First-principles data

Formula & Symmetry & Functional & Result \\
\hline
cesium tin phosphide CsSnP & P6$_{3}$mc & r2SCAN & cell volume V 203.0 Å³; number of atoms in the cell 6; volume per atom 33.84 Å³ \\
Cd$_{5}$Se$_{2}$STe$_{2}$ & Imm2 & SevenNet-l3i5+D3(BJ) (machine-learned potential) & unit-cell volume 602.5 Å³; number of atoms in the cell 20 \\
lanthanum dititanate & P2$_{1}$ & rVV10 & unit cell volume (44 atoms) 576.0 Å³ \\
CaBaO4 & Cmmm, no. 65 & PBEsol & cell volume V 170.5 Å³; number of formula units Z 2 \\
Hf-Pd-Pt compound HfPdPt & P-3m1 & r2SCAN & cell volume (6 atoms) 102.3 Å³ \\
Cu$_{2}$ZnSnS$_{3}$Se & P1 & HSEsol & unit cell volume (Z = 1) 161.7 Å³ \\
magnesium technetium nitride Mg$_{5}$Tc$_{2}$N$_{8}$ & Pm & r2SCAN & unit cell volume 204.6 Å³; number of atoms in the cell 15 \\
potassium scandium cadmium fluoride KScCdF$_{6}$ & P312 & LDA & cell volume V 142.6 Å³; number of formula units Z 1 \\
ZrReSi & P-62m & r2SCAN & volume of the conventional unit cell 144.1 Å³; number of atoms in the cell 9 \\
Sc-Al-In compound Sc$_{2}$AlIn & Fm-3m & HSE06 & unit cell volume 333.5 Å³; number of atoms in the cell 16; volume per atom 20.84 Å³ \\
magnesium zinc selenide Mg$_{5}$ZnSe & P4/mmm & SevenNet-l3i5 (machine-learned potential) & unit cell volume (7 atoms) 149.7 Å³ \\
Sc2Co & I4/mcm & r2SCAN & unit-cell volume 225.1 Å³; number of formula units Z 4 \\
NiMn(OH)$_{6}$ & P1 & r2SCAN+U+rVV10 & unit cell volume 96.88 Å³; number of atoms in the cell 14 \\
yavapaiite-type BaSnP$_{2}$O$_{8}$ & - & CHGNet 0.3.0+D3(BJ) (machine-learned potential) & cell volume 339.1 Å³; number of atoms in the cell 24 \\
Ba-Ca compound Ba$_{3}$Ca & P2/m & r2SCAN & volume of the unit cell (4 atoms) 235.8 Å³ \\
Ba-Al compound BaAl & Pm-3m & LDA & cell volume V (Z = 1) 64.94 Å³ \\